Simulation summary

BaCaZnS3 [#63]
functional: DFT-r2SCAN
static dielectric constant: 12.0